Y6Ni2In (space group Immm)
functional: DFT (r2SCAN)
reflectance (450 nm): 48 %
reflectance (550 nm): 52 %
reflectance (633 nm): 57 %
reflectance (650 nm): 58 %